First-principles data

Ni3OsIr2Pt2 (P4/mmm), (104) surface plane; PET-MAD, on structures that it relaxed and DFT didn't (remark: on (104), nearest to Ir and Ni); MLIP energy of adjacent coadsorbed N2 fragments (MLIP-relaxed structures) 1.35 eV